Calculated properties

We ran r²SCAN with spin–orbit coupling on conduction-band electrons in BrF6K (R-3m, No. 166) (remark: The electrons are so heavy that they may hop rather than move in bands, which the calculation assumes) and found that its Seebeck coefficient (1e+18 cm⁻³ doping, 300 K) is -760 μV K⁻¹, its Seebeck coefficient (1e+19 cm⁻³ doping, 300 K) is -561 μV K⁻¹, its Seebeck coefficient (1e+20 cm⁻³ doping, 300 K) is -365 μV K⁻¹ and its Seebeck coefficient (1e+21 cm⁻³ doping, 300 K) is -178 μV K⁻¹.
We ran r²SCAN+U on K4Mn2O7 (C2/m, No. 12) and found that its Mn-site Vzz is 1.40 ×10²¹ V/m², its EFG asymmetry parameter η at the Mn site is 0.89, its modulus of the manganese nuclear quadrupole coupling e²Qq/h is 11.2 MHz and its highest ν_NQR(Mn) is 3.02 MHz.